DFT results

With r2SCAN+rVV10, we obtain for La2Ni2Te5 (space group Pbam, #55) a net moment m per formula unit of 0.00 μ_B.
Calculations on MgNi2Mn3O8 (space group Imm2, #44) with r2SCAN+U yield a net moment m per formula unit of 7.0 μ_B.
Calculations on KAu2 (space group Fd-3m) with DFT-PBE yield a net moment m per formula unit of 0.00 μ_B.
Calculations on MnSeS (space group C2/m, #12) with r2SCAN+rVV10 yield a net moment m per formula unit of 3.0 μ_B.
Calculations on Te3SeO8 (space group P-1, #2) with r2SCAN+D4 yield a net moment m per formula unit of 0.00 μ_B.
With r2SCAN+rVV10, we obtain for Sn5Te6 (space group R-3m) a net moment m per formula unit of 0.00 μ_B.
Calculations on Mn2Ir (space group Cmcm, #63) with DFT (r2SCAN) yield a net moment m per formula unit of 0.00 μ_B.
With r2SCAN+D4, we obtain for CH3SeCl3 (space group P-1) a net moment m per formula unit of 0.00 μ_B.
Calculations on BaAgSn3 (space group I4mm, #107) with DFT-PBEsol yield a net moment m per formula unit of 0.00 μ_B.
Calculations on Rh2MnGa (space group Fm-3m, #225) with DFT (r2SCAN) yield a net moment m per formula unit of 0.00 μ_B.
Calculations on MnFeNi6 (space group P4/mmm) with DFT-PBEsol yield a net moment m per formula unit of 9.93 μ_B.
Calculations on NaCuZrTe3 (space group Cmcm, #63) with r2SCAN+rVV10 yield a net moment m per formula unit of 0.00 μ_B.
Calculations on Er2BiS2 (space group I4/mmm, #139) with MGGAC (remark: another spin order may be lower) yield a net moment m per formula unit of 6.92 μ_B.
With r2SCAN+U, we obtain for AgFeMo2O8 (space group C2/c, #15) a net moment m per formula unit of 0.00 μ_B.
With DFT (r2SCAN), we obtain for Ti4Co2Ge3 (space group Amm2, #38) a net moment m per formula unit of 0.00 μ_B.
With vdW-DF2, we obtain for Co2SiO4 (space group Pnma) (remark: in its own antiferromagnetic order) a net moment m per formula unit of 0.00 μ_B.
Calculations on Ba4AuIn3 (space group P4/mmm, #123) with DFT (r2SCAN) yield a net moment m per formula unit of 0.00 μ_B.
Calculations on Rb4LiNp3O12 (space group Im-3m, #229) with DFT (r2SCAN) yield a net moment m per formula unit of 0.00 μ_B.
With rVV10, we obtain for MnCoZn2 (space group P4/mmm) (remark: another spin order may be lower) a net moment m per formula unit of 4.43 μ_B.
With DFT-PBE, we obtain for Rb2NaAlAs2 (space group Ibam, #72) a net moment m per formula unit of 0.00 μ_B.
Calculations on NaY2BiS2 (space group P-3m1, #164) with DFT (r2SCAN) yield a net moment m per formula unit of 0.00 μ_B.
Calculations on rhombohedral potassium hexafluoroarsenate with hybrid DFT (HSE06) yield a net moment m per formula unit of 0.00 μ_B.
With r2SCAN+rVV10, we obtain for RbCdCl3 (rubidium cadmium chloride) (space group Pnma, #62) a net moment m per formula unit of 0.00 μ_B.
Calculations on WTe3O12 (space group R-3) with r2SCAN+rVV10 yield a net moment m per formula unit of 0.00 μ_B.
Calculations on NaSbTe2 (space group R-3m, #166) with r2SCAN+rVV10 yield a net moment m per formula unit of 0.00 μ_B.
With DFT (r2SCAN), we obtain for MgRhAu (space group P4/nmm, #129) (remark: the magnetic order is undecided) a net moment m per formula unit of 0.00 μ_B.
Calculations on K2NiF4-type distrontium ruthenate with vdW-DF-cx yield a net moment m per formula unit of 0.33 μ_B.
With DFT (r2SCAN), we obtain for BaFe3Ge2 (space group P6_3/mmc, #194) a net moment m per formula unit of 0.00 μ_B.
With r2SCAN+D4, we obtain for AuAlS2 (space group R-3m, #166) a net moment m per formula unit of 0.00 μ_B.
Calculations on Sm4EuNi3C (space group C2/m, #12) with DFT (r2SCAN) (remark: 4f moments left out; the magnetic order is undecided) yield a net moment m per formula unit of 7.9 μ_B.
With DFT (r2SCAN), we obtain for CsCrH3 (space group P6_3/mmc, #194) a net moment m per formula unit of 0.00 μ_B.
Calculations on AgBi2O2I3 (space group P4/nmm, #129) with r2SCAN+rVV10 yield a net moment m per formula unit of 0.00 μ_B.